Computed values

Q: What does r2SCAN give for Ca2NiO6Ru(001) [C2/m] (Ni-terminated, with O beneath)?
A: The vacuum work function is 4.2 eV.